Sc2SbS [Pnma] / r²SCAN / interband ε2 (0.5 eV) 27 / interband ε2 (0.75 eV) 20 / interband ε2 (1 eV) 15 / interband ε2 (1.25 eV) 13 / interband ε2 (1.5 eV) 11 / interband ε2 (2 eV) 8.1
vertical HfS3/WSi2N4 heterostructure of monolayers / HSE06 with r²SCAN's spin-orbit shift / theoretical lower sheet's gap 2.730 eV / theoretical upper sheet's gap 1.937 eV
Pr3InO(100) slab [#221] / r²SCAN (remark: on the Pr2O side of (100), next to In and Pr) / barrier to splitting adsorbed N2 in r2SCAN 1.19 eV
C16H14CaN2O4 [#15] / r²SCAN+rVV10 / distance to the next valence band 0.21 eV
Sr2Ir3AgGa4 [#115] / r²SCAN / unscreened plasma energy of free electrons 3.85 eV / least unscreened plasma energy over polarisations 3.01 eV / lowest plasmon 12.91 eV / plasmonic quality −ε1/ε2 at 633 nm 0.35 / sunlight absorbed by an opaque piece 36 % / daylight through a 10 nm film 28 %
Te3SeO12 [#3] / PBEsol / volume 12.5 Å³ per atom
Ca10Bi4O3 [#139] / r²SCAN+rVV10 / volume 24.1 Å³ per atom
Sc3RhS6 [#148] / HSE06 / electronic permittivity 8.87 / refractive index 2.98 / birefringence 0.181 / reflectance below the gap 0.247 / electronic polarisability 34.2 Å³ per formula unit
iridium(III) sulfide [#60], interstitial sulfur (S_i) / r²SCAN with HSE06 band edges / zero phonon line (electron capture at charge +1) 1.16 eV / relaxation energy (electron capture at charge +1) 0.29 eV / emission peak if radiative (electron capture at charge +1) 0.87 eV / emission width at 300 K (electron capture at charge +1) 0.29 eV
CsAgI2 [#140] / HSE06 / theoretical band gap 3.76 eV
Ti2Ru3Al [#123] / r²SCAN / volume 14.0 Å³ per atom
CuAg2Zn6 [#15] / r²SCAN / resistivity times mean free path along worst axis 16.0 ×10⁻¹⁶ Ω m²
molybdenum mononitride [#156], titanium replacing molybdenum (TiMo), 1 in 18 / r²SCAN+SOC / density of states within about 0.4 eV of the Fermi level 0.518 states/eV per atom
Ruddlesden–Popper Cs2CdCl4 [I4/mmm] / PBEsol / theoretical smallest direct gap 3.602 eV
TlPuO2(CO3) [P63/mmc] / r²SCAN / electron effective mass 11.00 electron masses
C11H9CuN2O6P [#2] / r²SCAN+rVV10 / mean Bader basin volume (N) 12.4 Å³ / mean Bader basin volume (H) 4.9 Å³ / mean Bader basin volume (Cu) 10.9 Å³ / mean Bader basin volume (C) 9.5 Å³ / mean Bader basin volume (P) 2.8 Å³ / mean Bader basin volume (O) 16.6 Å³
Sc3MgCo [#11] / r²SCAN + SOC / spin magnetisation 0.14 T
MgCuCl3 [#148] / HSE06 / formation energy -1.44 eV per atom
V2Ni9Cu [#123] / the RPA on the volume (on r²SCAN's orbitals) / volume by the RPA 11.24 Å³ per atom
BiBO3 [Pna21] / r²SCAN / elastic constant (C44) 21.1 GPa / elastic constant (C55) 50.5 GPa / elastic constant (C66) 19.2 GPa
Mn2VF6 [P42/mnm], at 300 K / r²SCAN+U / frequency below which heat is carried in 100 nm grains (50%) 87 cm-1 / frequency below which heat is carried in 100 nm grains (90%) 194 cm-1
NbV6Sn6 [#191] / r²SCAN / plasma frequency 2.30 eV / rms Fermi velocity 2.99 ×10⁵ m/s / resistivity times mean free path 29.9 ×10⁻¹⁶ Ω m² / lowest plasma frequency 2.27 eV / highest plasma frequency 2.35 eV / resistivity times mean free path along best axis 29.1 ×10⁻¹⁶ Ω m²
Ba2Au3InAl4 [#115] / r²SCAN / electrons per atom (filled shells, In 5p) 2.4 / band centre from the Fermi level (filled shells, In 5p) -3.01 eV / electrons per atom (filled shells, Al 3p) 2.4 / band centre from the Fermi level (filled shells, Al 3p) -2.71 eV
GaAs5 [Pna21] / r²SCAN+rVV10 / formation energy -0.05 eV per atom